trigonal CrNpMoO6 (P-31c) | r2SCAN+U shifted to the HSE06 gap | computed absorption threshold measured from the band-gap energy: 0.13 eV | photon energy at which the direct absorption coefficient reaches 10 μm⁻¹: 1.78 eV | direct contribution to the absorption coefficient at 589 nm: 21 per μm | ideal PCE at 0.5 μm absorber thickness (direct transitions only): 26.9 %
trigonal LaInIrO6 (P-31c) | r2SCAN shifted to the HSE06 gap | computed absorption threshold measured from the band-gap energy: 0.19 eV | photon energy at which the direct absorption coefficient reaches 10 μm⁻¹: 2.19 eV | direct contribution to the absorption coefficient at 589 nm: 3.8 per μm | ideal PCE at 0.5 μm absorber thickness (direct transitions only): 19.8 %
rhombohedral ReCl3 (R-3m) | r2SCAN+rVV10 shifted to the HSE06 gap | computed absorption threshold measured from the band-gap energy: 0.04 eV | photon energy at which the direct absorption coefficient reaches 10 μm⁻¹: 1.56 eV | ideal PCE at 0.5 μm absorber thickness (direct transitions only): 28.3 %
CsRbNaP (P-3m1) | r2SCAN+rVV10 shifted to the HSE06 gap | computed absorption threshold measured from the band-gap energy: 0.25 eV | photon energy at which the direct absorption coefficient reaches 10 μm⁻¹: 1.95 eV | direct contribution to the absorption coefficient at 589 nm: 33 per μm | ideal PCE at 0.5 μm absorber thickness (direct transitions only): 24.8 %
orthorhombic Cs4Hg2PbSn (Amm2) | r2SCAN shifted to the HSE06 gap | computed absorption threshold measured from the band-gap energy: 0.05 eV | photon energy at which the direct absorption coefficient reaches 10 μm⁻¹: 1.46 eV | direct contribution to the absorption coefficient at 589 nm: 66 per μm | ideal PCE at 0.5 μm absorber thickness (direct transitions only): 22.8 %
tetragonal Pb4GeS5 (I4) | r2SCAN+rVV10 shifted to the HSE06 gap | computed absorption threshold measured from the band-gap energy: 0.06 eV | photon energy at which the direct absorption coefficient reaches 10 μm⁻¹: 1.94 eV | direct contribution to the absorption coefficient at 589 nm: 18 per μm | ideal PCE at 0.5 μm absorber thickness (direct transitions only): 29.1 %
tetragonal Cs2PaSeI5 (I4mm) | r2SCAN shifted to the HSE06 gap + SOC | computed absorption threshold measured from the band-gap energy: 0.17 eV | photon energy at which the direct absorption coefficient reaches 10 μm⁻¹: 3.29 eV | direct contribution to the absorption coefficient at 589 nm: 0.00 per μm | ideal PCE at 0.5 μm absorber thickness (direct transitions only): 11.3 %
monoclinic Ag3SiP7 (P2_1/m) | r2SCAN shifted to the HSE06 gap | computed absorption threshold measured from the band-gap energy: 0.46 eV | photon energy at which the direct absorption coefficient reaches 10 μm⁻¹: 1.93 eV | direct contribution to the absorption coefficient at 589 nm: 15 per μm | ideal PCE at 0.5 μm absorber thickness (direct transitions only): 22.2 %
Tl2CeS3 (C2/m) | r2SCAN+rVV10 shifted to the HSE06 gap | computed absorption threshold measured from the band-gap energy: 0.26 eV | photon energy at which the direct absorption coefficient reaches 10 μm⁻¹: 1.96 eV | direct contribution to the absorption coefficient at 589 nm: 13 per μm | ideal PCE at 0.5 μm absorber thickness (direct transitions only): 26.3 %
tetragonal GeOSe (P-4) | r2SCAN shifted to the HSE06 gap | computed absorption threshold measured from the band-gap energy: 0.06 eV | photon energy at which the direct absorption coefficient reaches 10 μm⁻¹: 3.45 eV | direct contribution to the absorption coefficient at 589 nm: 0.00 per μm | ideal PCE at 0.5 μm absorber thickness (direct transitions only): 7.0 %
orthorhombic Bi2CuAlS5 (Cmc2_1) | r2SCAN shifted to the HSE06 gap + SOC | computed absorption threshold measured from the band-gap energy: 0.18 eV | photon energy at which the direct absorption coefficient reaches 10 μm⁻¹: 2.19 eV | direct contribution to the absorption coefficient at 589 nm: 6.9 per μm | ideal PCE at 0.5 μm absorber thickness (direct transitions only): 26.7 %
Li5Mn3O8 (P1) | r2SCAN+U shifted to the HSE06 gap | computed absorption threshold measured from the band-gap energy: 0.34 eV | photon energy at which the direct absorption coefficient reaches 10 μm⁻¹: 4.33 eV | direct contribution to the absorption coefficient at 589 nm: 0.00 per μm | ideal PCE at 0.5 μm absorber thickness (direct transitions only): 5.2 %
monoclinic CsNaCuAs (P2_1/m) | r2SCAN+rVV10 shifted to the HSE06 gap | computed absorption threshold measured from the band-gap energy: 0.43 eV | photon energy at which the direct absorption coefficient reaches 10 μm⁻¹: 1.92 eV | direct contribution to the absorption coefficient at 589 nm: 14 per μm | ideal PCE at 0.5 μm absorber thickness (direct transitions only): 19.9 %
monoclinic ThSe3 (P2_1/m) | r2SCAN+rVV10 shifted to the HSE06 gap | computed absorption threshold measured from the band-gap energy: 0.40 eV | photon energy at which the direct absorption coefficient reaches 10 μm⁻¹: 3.58 eV | direct contribution to the absorption coefficient at 589 nm: 0.00 per μm | ideal PCE at 0.5 μm absorber thickness (direct transitions only): 10.8 %
trigonal Rb3Bi2Br3Cl6 (P321) | r2SCAN shifted to the HSE06 gap + SOC | computed absorption threshold measured from the band-gap energy: 0.17 eV | photon energy at which the direct absorption coefficient reaches 10 μm⁻¹: 2.93 eV | direct contribution to the absorption coefficient at 589 nm: 0.00 per μm | ideal PCE at 0.5 μm absorber thickness (direct transitions only): 7.7 %
trigonal MnPtI6 (P-31m) | r2SCAN+U+rVV10 shifted to the HSE06 gap | computed absorption threshold measured from the band-gap energy: 0.22 eV | photon energy at which the direct absorption coefficient reaches 10 μm⁻¹: 1.87 eV | direct contribution to the absorption coefficient at 589 nm: 16 per μm | ideal PCE at 0.5 μm absorber thickness (direct transitions only): 23.7 %
orthorhombic Sr3GeAs4 (Pnma) | r2SCAN+rVV10 shifted to the HSE06 gap | computed absorption threshold measured from the band-gap energy: 0.04 eV | photon energy at which the direct absorption coefficient reaches 10 μm⁻¹: 1.49 eV | direct contribution to the absorption coefficient at 589 nm: 25 per μm | ideal PCE at 0.5 μm absorber thickness (direct transitions only): 31.8 %
monoclinic CrP2O7 (P2_1/c) | r2SCAN+U shifted to the HSE06 gap | computed absorption threshold measured from the band-gap energy: 0.41 eV | photon energy at which the direct absorption coefficient reaches 10 μm⁻¹: 2.48 eV | direct contribution to the absorption coefficient at 589 nm: 0.44 per μm | ideal PCE at 0.5 μm absorber thickness (direct transitions only): 15.5 %
monoclinic IrWTe4 (Cm) | r2SCAN+rVV10 shifted to the HSE06 gap | computed absorption threshold measured from the band-gap energy: 0.17 eV | photon energy at which the direct absorption coefficient reaches 10 μm⁻¹: 1.29 eV | direct contribution to the absorption coefficient at 589 nm: 31 per μm | ideal PCE at 0.5 μm absorber thickness (direct transitions only): 19.3 %
monoclinic GaTe | r2SCAN+rVV10 shifted to the HSE06 gap | computed absorption threshold measured from the band-gap energy: 0.30 eV | photon energy at which the direct absorption coefficient reaches 10 μm⁻¹: 2.70 eV | direct contribution to the absorption coefficient at 589 nm: 2.7 per μm | ideal PCE at 0.5 μm absorber thickness (direct transitions only): 22.1 %
trigonal Ac3Cu2AlO9 (P-3m1) | r2SCAN shifted to the HSE06 gap | computed absorption threshold measured from the band-gap energy: 0.24 eV | photon energy at which the direct absorption coefficient reaches 10 μm⁻¹: 2.29 eV | direct contribution to the absorption coefficient at 589 nm: 2.2 per μm | ideal PCE at 0.5 μm absorber thickness (direct transitions only): 18.6 %
Nb3SeBr6Cl (P3m1) | r2SCAN+rVV10 shifted to the HSE06 gap | computed absorption threshold measured from the band-gap energy: 0.00 eV | photon energy at which the direct absorption coefficient reaches 10 μm⁻¹: 1.86 eV | direct contribution to the absorption coefficient at 589 nm: 3.8 per μm | ideal PCE at 0.5 μm absorber thickness (direct transitions only): 30.5 %
tetragonal SrMgSi2P4 (I-4) | r2SCAN shifted to the HSE06 gap | computed absorption threshold measured from the band-gap energy: 0.31 eV | photon energy at which the direct absorption coefficient reaches 10 μm⁻¹: 2.56 eV | direct contribution to the absorption coefficient at 589 nm: 0.98 per μm | ideal PCE at 0.5 μm absorber thickness (direct transitions only): 20.0 %
tetragonal Mg3BN3 (P4/mmm) | r2SCAN shifted to the HSE06 gap | computed absorption threshold measured from the band-gap energy: 0.29 eV | photon energy at which the direct absorption coefficient reaches 10 μm⁻¹: 4.44 eV | direct contribution to the absorption coefficient at 589 nm: 1.2 per μm | ideal PCE at 0.5 μm absorber thickness (direct transitions only): 20.8 %
hexagonal LaHPo (P-6m2) | r2SCAN shifted to the HSE06 gap | computed absorption threshold measured from the band-gap energy: 0.30 eV | photon energy at which the direct absorption coefficient reaches 10 μm⁻¹: 2.86 eV | direct contribution to the absorption coefficient at 589 nm: 0.00 per μm | ideal PCE at 0.5 μm absorber thickness (direct transitions only): 10.0 %
rhombohedral K4CePu3S8 (R-3m) | r2SCAN+rVV10 shifted to the HSE06 gap | computed absorption threshold measured from the band-gap energy: 0.00 eV | photon energy at which the direct absorption coefficient reaches 10 μm⁻¹: 3.08 eV | direct contribution to the absorption coefficient at 589 nm: 0.00 per μm | ideal PCE at 0.5 μm absorber thickness (direct transitions only): 12.4 %
rhombohedral LiCmTe2 (R-3m) | r2SCAN+rVV10 shifted to the HSE06 gap | computed absorption threshold measured from the band-gap energy: 0.39 eV | photon energy at which the direct absorption coefficient reaches 10 μm⁻¹: 2.60 eV | direct contribution to the absorption coefficient at 589 nm: 2.3 per μm | ideal PCE at 0.5 μm absorber thickness (direct transitions only): 18.3 %
tetragonal Ac2ReO5 (I4/m) | r2SCAN shifted to the HSE06 gap | computed absorption threshold measured from the band-gap energy: 0.05 eV | photon energy at which the direct absorption coefficient reaches 10 μm⁻¹: 3.95 eV | direct contribution to the absorption coefficient at 589 nm: 0.00 per μm | ideal PCE at 0.5 μm absorber thickness (direct transitions only): 13.7 %
monoclinic CoVBr6 (C2/m) | r2SCAN+U+rVV10 shifted to the HSE06 gap | computed absorption threshold measured from the band-gap energy: 0.18 eV | photon energy at which the direct absorption coefficient reaches 10 μm⁻¹: 1.77 eV | ideal PCE at 0.5 μm absorber thickness (direct transitions only): 26.2 %
tetragonal Cu2GaBSe4 (I-4) | r2SCAN shifted to the HSE06 gap | computed absorption threshold measured from the band-gap energy: 0.12 eV | photon energy at which the direct absorption coefficient reaches 10 μm⁻¹: 2.95 eV | direct contribution to the absorption coefficient at 589 nm: 0.00 per μm | ideal PCE at 0.5 μm absorber thickness (direct transitions only): 17.5 %
RbIBr2 (P63/mmc) | r2SCAN+rVV10 shifted to the HSE06 gap | computed absorption threshold measured from the band-gap energy: 0.34 eV | photon energy at which the direct absorption coefficient reaches 10 μm⁻¹: 3.54 eV | direct contribution to the absorption coefficient at 589 nm: 0.00 per μm | ideal PCE at 0.5 μm absorber thickness (direct transitions only): 2.0 %
Se (C2221) | r2SCAN+rVV10 shifted to the HSE06 gap | computed absorption threshold measured from the band-gap energy: 0.18 eV | photon energy at which the direct absorption coefficient reaches 10 μm⁻¹: 2.34 eV | direct contribution to the absorption coefficient at 589 nm: 0.00 per μm | ideal PCE at 0.5 μm absorber thickness (direct transitions only): 15.5 %